BaCoF6 (barium cobalt fluoride) [R-3m] | r2SCAN+U | net magnetic moment 0.0 μB/atom
AlP2N3 [P-6m2] | PBE+D3 (remark: doubtful: it includes the strain energy of another functional's geometry) | formation energy 0.1 eV/atom
D022 vanadium trialuminide | DFT-LDA | mean Fermi velocity 2.113 10⁵ m/s
La2Ir3Ga intermetallic [R-3m] | r2SCAN meta-GGA | formation energy -0.8 eV/atom
TiSiC2 [R3m] | BLYP | calculated smallest direct gap 1.387 eV
LuFe3Co2 intermetallic [P6/mmm] | r2SCAN meta-GGA | density 9.10 g/cm³ | energy above competing phases 51 meV/atom | cohesive energy 4.77 eV/atom | states at Fermi level 0.39 per eV per atom
ZnSiN2 [R-3m], -3% uniaxial strain along [1-100] | DFT (PBEsol) | longitudinal speed of sound in a polycrystal 8.567 km/s | transverse speed of sound in a polycrystal 4.665 km/s | elastic Debye temperature 762.5 K
SrMgSbH [P3m1] | r2SCAN meta-GGA | formation energy -0.8 eV/atom
La2NiGeP [P63/mmc] | r2SCAN meta-GGA (remark: the magnetic order is undecided) | largest atomic moment 0.25 μB | magnetisation 0.04 T | size of the spin polarisation at Fermi level 51 % | lead of parallel spins over the best other order 1 meV per magnetic atom
marcasite-type RuTe2 [Pnnm], temperature: 300 | Boltzmann equation in PET-OMAD (on a structure that the potential relaxed and DFT didn't) | mean lattice thermal conductivity at 300 K by the Boltzmann equation in a learned potential 19.90 W/(m K) | lattice thermal conductivity in its best direction at 300 K by the Boltzmann equation in a learned potential 22.30 W/(m K) | lattice thermal conductivity in its worst direction at 300 K by the Boltzmann equation in a learned potential 18.6 W/(m K) | ratio of the best direction's lattice thermal conductivity to the worst's at 300 K by the Boltzmann equation in a learned potential 1.20 | mean lattice thermal conductivity with one isotope of each element at 300 K by the Boltzmann equation in a learned potential 21.60 W/(m K) | mean width of the phonons, as a share of their frequency, at 300 K by the Boltzmann equation in a learned potential 0.3 %
Na2BaPt [Cmcm] | r2SCAN meta-GGA | net magnetic moment 0.0 μB/atom
antiperovskite Sc3BIn | PET-OMAD-S (machine-learned potential) | shear modulus (Hill average) 47.11 GPa | Young's modulus (Hill average) 116.9 GPa | elastic constant C11 156.8 GPa | elastic constant C12 34.24 GPa | elastic constant C44 39.45 GPa | Poisson's ratio (Hill average) 0.241